Simulation summary

## Ta2As (P4/nmm)
r2SCAN+rVV10 results
volume of the conventional unit cell: 105.0 Å³
number of atoms in the cell: 6

## C5Br8F4N2O (C2/c)
r2SCAN+rVV10 results
cell volume V (80 atoms): 1564 Å³

## BaCa2 (I4/mmm)
r2SCAN results
conventional cell volume (6 atoms): 304.7 Å³
volume per atom: 50.79 Å³

## ZrCuPb2 (P4/nmm)
PET-MAD-S 1.6 (machine-learned potential) results
volume of the unit cell: 174.0 Å³
number of formula units Z: 2

## Tb3Be2Ge4 (C2/m)
r2SCAN results
conventional cell volume: 336.6 Å³
number of formula units Z: 2

## Ba2SrSnO (P4/mmm)
PBEsol results
volume of the unit cell (Z = 1): 148.9 Å³

## HfZrW2Ag2 (Imma)
r2SCAN results
volume of the unit cell: 433.6 Å³
number of formula units Z: 4

## Rb3CuI2 (Immm)
HSE06 results
cell volume V: 607.4 Å³
number of formula units Z: 2

## TiZrN2 (P-6m2)
r2SCAN results
cell volume: 43.14 Å³
number of atoms in the cell: 4

## MgSnBr6 (R-3)
HSE06 results
conventional cell volume (hexagonal axes, Z = 3): 699.6 Å³

## GaIn5N6 (Amm2)
PBEsol results
unit-cell volume (Z = 2): 339.8 Å³

## GdAlO2 (P2_1/m)
r2SCAN results
conventional cell volume (Z = 2): 126.6 Å³

## Hf4PtPd (P4/mmm)
MACE-MPA-0 (machine-learned potential) results
unit cell volume: 116.6 Å³
number of formula units Z: 1

## Si3Ge7 (I-4m2)
PET-OMAD-S (machine-learned potential) results
unit cell volume (20 atoms): 437.0 Å³

## Dy3PdIn5 (P-62m)
PBEsol results
unit cell volume (Z = 1): 214.0 Å³

## PtRhCuAl3 (Pmm2)
r2SCAN+SOC results
unit cell volume (6 atoms): 96.95 Å³

## Nb3VC4 (Cmmm)
r2SCAN results
unit cell volume: 172.5 Å³
number of atoms in the cell: 16

## ZrRu2Si (Fm-3m)
BLYP results
unit cell volume (16 atoms): 252.7 Å³

## Zr2InN (R-3m)
PBEsol results
volume of the conventional unit cell (hexagonal axes): 204.5 Å³
number of formula units Z: 3

## LuAuSn (F-43m)
WC results
unit cell volume: 283.3 Å³
number of atoms in the cell: 12

## Sr2MnHgO2Se2 (Cm)
N12 results
cell volume: 347.9 Å³
number of atoms in the cell: 16
volume per atom: 21.74 Å³

## Y8SbP3Te4 (R-3m)
r2SCAN+rVV10 results
cell volume V (hexagonal axes, 48 atoms): 1279 Å³

## rocksalt magnesium selenide (Fm-3m)
PBEsol results
volume of the conventional unit cell (8 atoms): 161.7 Å³

## NdPt2Ge2 (P4/nmm)
r2SCAN results
cell volume V (Z = 2): 189.9 Å³